Simulation summary

At the GGA-PBE level, Pt1 Tl1 Tm1 (space group P6̄2m) shows a cell volume V (Z = 3) of 198.1 Å³.
According to WC, Al1 Ca1 Ga3 (space group I4mm) has a unit cell volume (10 atoms) of 201.8 Å³ and a volume per atom of 20.18 Å³.
At the GGA-PBE level, Cl1 N1 Si1 (space group Pca2₁) shows a volume of the unit cell (Z = 4) of 238.4 Å³.
According to r²SCAN, Hf3 Ir1 Mn3 Ti1 (space group Pmmm) (remark: doubtful) has a unit-cell volume (Z = 1) of 125.2 Å³.
At the optB86b-vdW level, seligmannite PbCuAsS₃ shows a volume of the conventional unit cell of 538.1 Å³ and a number of atoms in the cell of 24.
According to r²SCAN, SnGe2 (space group Cmc21) has a cell volume (24 atoms) of 639.4 Å³ and a volume per atom of 26.64 Å³.
According to GGA-PBEsol, Al2 In4 N3 Sb3 (space group P3m1) has a unit cell volume of 266.0 Å³, a number of formula units Z of 1 and a volume per atom of 22.17 Å³.
At the r²SCAN+rVV10 level, Ag1 Cl6 Cs1 Tc1 (space group P3̄1c) shows a conventional cell volume of 582.7 Å³ and a number of atoms in the cell of 18.
According to r²SCAN+rVV10, Hg8 Se5 Te3 (space group Cm) has a volume of the conventional unit cell (32 atoms) of 972.3 Å³ and a volume per atom of 30.39 Å³.
At the rev-vdW-DF2 level, Mo1 Te4 W1 (space group P6̄m2) shows a volume of the conventional unit cell of 153.9 Å³, a number of formula units Z of 1 and a volume per atom of 25.65 Å³.
At the r²SCAN+SOC level, Hg7 Sn1 (space group Fm3̄m) shows a unit cell volume of 795.9 Å³ and a number of formula units Z of 4.
According to r²SCAN, Cr5 Se4 Te4 (space group C2/m) has a volume of the unit cell of 595.7 Å³ and a number of atoms in the cell of 26.